Calculated properties

Formula, Space group, Case, Method, Remark, Result
Ba3Sc2Ge4O14, C2, -, HSE06, -, calculated least direct gap 4.72 eV; calculated band gap with spin-orbit coupling 4.69 eV
Hf₇NbIn₄, Cm, -, MACE-MPA-0 (machine-learned potential), -, energy of formation -0.13 eV per atom
KAgZn₂As₂Se₆, I222, (011)-oriented surface, r²SCAN, -, surface energy 0.28 J/m²
Y₂Pt₄InSi₃, P-4m2, -, r²SCAN, "metallic, and in good metals electrons carry most of the heat", bulk over shear modulus 4.18; longitudinal sound speed 4.34 km/s; transverse sound speed 1.85 km/s; mean sound speed 2.09 km/s; Debye temperature 237 K; minimum lattice thermal conductivity 0.65 W/(m K)
MgZnTe₂, Pmc2₁, -, r2SCAN+rVV10, -, non-polar reference's energy above the crystal 163 meV/atom
W₃CoB₃, Cmcm, "(001)-oriented surface, terminated by a half layer of Co, with WB beneath", r²SCAN, -, tensile surface stress averaged over directions 4.2 N/m
ZnCoGeO₄, P4₁22, -, r2SCAN+U, -, calculated band gap 2.18 eV
C₁₃H₁₂O₂S₂, P2₁, -, r2SCAN+rVV10, -, electron mass (along b) 6.5 m_e; electron mass (at 19° from c) 14 m_e; electron mass (at 19° from the normal to the bc plane) 16 m_e
Sr₄SSe₃, P4/mmm, -, LDA, without LO-TO splitting, top optical phonon 227 cm⁻¹
Tb₃CuSiSe₇, P6₃, "Co replacing Cu (Co_Cu), in the growth that favours it most", r2SCAN with HSE06 band edges, -, formation energy with Fermi level at valence band top (charge +1) -0.35 eV; formation energy with Fermi level at valence band top (charge 0) 0.57 eV; formation energy with Fermi level at valence band top (charge -1) 2.92 eV; formation energy with Fermi level at valence band top (charge -2) 5.63 eV
Sr3Rh7B2, R-3m, -, r²SCAN, -, absorption of a small sphere in water (400 to 700 nm) 24 μm²/μm³; absorption of a small sphere in water (700 to 1350 nm) 4.3 μm²/μm³
Ca₂LaCu, P4mm, -, r²SCAN, -, density of states within about 0.2 eV of the Fermi level 1.192 states/eV per atom; mean Fermi velocity 2.356 10⁵ m/s
ScMg₁₄Zr, P4/mmm, -, r²SCAN, -, colour CIELAB (L*) 87; colour CIELAB (a*) 2; colour CIELAB (b*) 2; colour CIELAB (C*) 3
TiV₃O₉, Cc, -, HSE06, -, sizes of the largest moments within atomic spheres (V) 0.63 μB
Sr₄Hf₃SnO₁₂, P-1, "Li replacing Sr (Li_Sr), site 2i at 0.01 0.52 0.25, in the growth that favours it most", r2SCAN with HSE06 band edges, -, formation energy with Fermi level in mid gap 0.25 eV
H₂HgF₄, C2/m, at 6 GPa, G0W0+BSE, -, binding energy of the lowest direct exciton 1.546 eV; refractive index at 589 nm with excitons 1.546